[r2SCAN with HSE06 band edges] orthorhombic antimony trioxide (Pccn, #56), Eu on the Sb site (remark: further charges may be stable): (0/-1) level relative to the valence band maximum = 1.52 eV, (0/-1) level's depth below the conduction band minimum = 1.67 eV
[r2SCAN] B2 WMo (Pm-3m): average net Bader charge per W atom = -0.06 e, average net Bader charge per Mo atom = 0.06 e
[r2SCAN+U+rVV10] rhombohedral MnO2 (R-3m): me* = 0.98 m_0
[r2SCAN] orthorhombic MgGeN2 (remark: signs depend on the cell's orientation): electronic EO coefficient r33^el = -0.32 pm/V, electronic EO coefficient r23^el = 0.33 pm/V, electronic EO coefficient r13^el = 0.37 pm/V, electronic EO coefficient r51^el = 0.37 pm/V, electronic EO coefficient r42^el = 0.32 pm/V
[r2SCAN+rVV10] orthorhombic Na2CaMgSb2 (Pmc2_1): size of the Mg NMR quadrupolar coupling CQ = 4.01 MHz, highest-frequency Mg NQR line = 1.07 MHz
[r2SCAN with HSE06 band edges] NaCaSiO3(OH) (P21), F on O's site, site 2a at 0.18 0.0 0.8, in the growth that favours it most: E_f(q = +1, EF = E_VBM) = -1.59 eV, E_f(q = -1, EF = E_VBM) = 6.80 eV
[r2SCAN] monoclinic Er4Ni2InGe4 (C2/m): formation enthalpy = -0.86 eV per atom
[r2SCAN] monoclinic Zr2VNi4As4 (Pm): ρλ along the worst axis = 78.5 ×10⁻¹⁶ Ω m², transport spin polarisation = 40 %
[r2SCAN+rVV10] amorphous 39.1Ta2O5-43.8HfO2-17.2Al2O3 (mol%) (remark: a learned potential made the glass): electronic dielectric constant = 4.03, relative permittivity εr (static) = 16.8
[spin-polarised G0W0 from r2SCAN (with PBEsol+U's spin-orbit coupling added)] cubic TiV2O4 (Fd-3m), start: r²SCAN: spin–orbit-corrected G₀W₀(r²SCAN) bandgap = 1.35 eV, conduction band edge spin splitting (r2SCAN+G0W0 with SOC) = 0.00 eV, r2SCAN+G0W0+SOC separation between the conduction band edge and the lowest unoccupied d state = 0.00 eV
[r2SCAN] cubic Sr2Ge (Fm-3m), at a temperature of 600 K: κph = 1.8 W/m-K, lattice contribution to thermal conductivity in the isotopically pure limit = 1.8 W/m-K, lattice thermal conductivity κL for 100 nm grains = 1.5 W/m-K, thermal diffusivity of the lattice = 1.6 mm²/s, heat capacity at constant volume (Cv) = 1.11 MJ/(m³ K), heat-capacity-weighted anharmonic linewidth (% of frequency) = 6.4
[r2SCAN+U] tetragonal MnTiO4 (I-4m2): 300 K effective density of valence-band states NV = 1.1e+20 cm^-3, VB1–VB2 splitting in the spin channel of the VBM = 0.30 eV, depth of the opposite-spin valence-band top below the VBM = 0.12 eV